Simulation summary

Q: What does r²SCAN give for TaPd2 on SiGe(110)?
A: The specific interfacial energy is 0.23 J/m².

Q: What does r²SCAN+rVV10 give for tetragonal La5RhS4 in I4/mmm?
A: The elastic modulus c11 is 123 GPa, the elastic modulus c12 is 78.7 GPa, the elastic modulus c13 is 41.8 GPa, the elastic modulus c33 is 174 GPa, the elastic modulus c44 is 29.4 GPa and the elastic modulus c66 is 74.3 GPa.

Q: What does mBEEF give for rhombohedral Mg4Rh2CoAu in R-3m?
A: The total magnetic moment per atom is 0.13 μB/atom.

Task: estimate the GGA-PBEsol result for tetragonal AgGaO2 in I-42d (remark: doubtful: the cell is unstable against strain in DFT).
Answer: c11 125.2 GPa, c12 145.2 GPa, c13 104.6 GPa, c33 113.8 GPa and c44 -26.47 GPa

Q: What does r²SCAN give for orthorhombic Ca2YZn4Ge4 in Immm?
A: The DOS(EF) is 0.30 per eV per atom.

Q: What does r²SCAN give for tetragonal ordered Mn3Ge0.5Si0.5 in P4/mmm?
A: The formation energy per atom is -0.18 eV per atom.

Task: estimate the r²SCAN result for a neutral Ga vacancy (site 4 of 4) in InGaPAs in R3m (48-atom cell) (remark: doubtful: the moment doesn't fit the electron count, so bands are partly filled on this k-mesh).
Answer: net spin magnetic moment per cell 1.219 μ_B and largest single-site spin moment (m_max) 0.408 μ_B

Q: What does r²SCAN+rVV10 give for chalcopyrite CdSnP2?
A: The elastic modulus c11 is 94.3 GPa, the elastic modulus c12 is 53.6 GPa, the elastic modulus c13 is 54.9 GPa, the elastic modulus c33 is 92.1 GPa, the elastic modulus c44 is 42.9 GPa and the elastic modulus c66 is 41.8 GPa.

Task: estimate the r²SCAN result for rhombohedral ordered ZnIn0.5Al0.5 in R-3m.
Answer: Drude plasma frequency 9.13 eV, Fermi velocity vF (rms) 14.1 ×10⁵ m/s, electrical resistivity times electron MFP 8.84 ×10⁻¹⁶ Ω m², minimum plasma frequency 6.73 eV, maximum plasma energy ħω_p 10.12 eV and ρλ along the most favorable axis 7.29 ×10⁻¹⁶ Ω m²

Q: What does r²SCAN+U give for tetragonal CuMg6CoO8 in P4/mmm?
A: The total magnetic moment per atom is 0.12 μB/atom.

Task: estimate the r²SCAN result for YRu2Al2B in P4/mmm.
Answer: shear modulus μ 100 GPa, E 248 GPa, Poisson's ratio 0.23, density 6.23 g/cm³, hydrostatic bulk modulus 152 GPa and elastic anisotropy (universal index) 0.53

Task: estimate the r²SCAN+rVV10 result for monoclinic AuNb2Te4 in C2/m.
Answer: Au 5d projected DOS at the Fermi level (states/eV per Au atom) 0.23, Nb 4d projected DOS at the Fermi level (states/eV per Nb atom) 0.96, Te 5s projected DOS at the Fermi level (states/eV per Te atom) 0.021 and Te 5p projected DOS at the Fermi level (states/eV per Te atom) 0.41